AlBP₂ (P3m1) (+0.5% biaxial strain parallel to (11-20)) was studied in GGA-PBEsol, where its perpendicular strain ε_⊥ along the (11-20) normal equals -0.226 %. Within GGA-PBEsol, hexagonal tantalum diboride (-2% biaxial strain parallel to (11-20)) is found to have a perpendicular strain ε_⊥ along the (11-20) normal of 1.204 %.